{"formula": "Ti3NbSe8", "sg": "R-3m", "xc": "r2SCAN+rVV10", "E_hull [meV per atom]": 25, "energy of cohesion [eV/atom]": 4.80, "density of states at the Fermi level [per eV per atom]": 0.44, "unenhanced Sommerfeld coefficient γ [mJ/(mol K²)]": 12.5, "mass density [g/cm^3]": 5.31}
{"formula": "MgNbPd6", "sg": "P4/mmm", "xc": "r2SCAN", "E_hull [meV per atom]": 0.0, "energy of cohesion [eV/atom]": 4.62, "density of states at the Fermi level [per eV per atom]": 0.30, "unenhanced Sommerfeld coefficient γ [mJ/(mol K²)]": 5.60, "mass density [g/cm^3]": 10.33}
{"formula": "BaVOF4", "sg": "Fdd2", "xc": "r2SCAN+U", "lattice vibrational entropy at 50 K [J/(mol K)]": 19.6, "lattice vibrational entropy at 100 K [J/(mol K)]": 58.8, "lattice vibrational entropy at 200 K [J/(mol K)]": 128.8, "lattice vibrational entropy at 298 K [J/(mol K)]": 183.4, "lattice vibrational entropy at 600 K [J/(mol K)]": 292.6, "lattice vibrational entropy at 1000 K [J/(mol K)]": 378.7}
{"formula": "ordered Cu3Sn0.5Ge0.5", "sg": "Pmm2", "xc": "r2SCAN", "E_hull [meV per atom]": 35, "energy of cohesion [eV/atom]": 3.78, "density of states at the Fermi level [per eV per atom]": 0.25, "unenhanced Sommerfeld coefficient γ [mJ/(mol K²)]": 2.36, "mass density [g/cm^3]": 8.99, "spin-orbit-corrected formation energy per atom [eV/atom]": 0.036}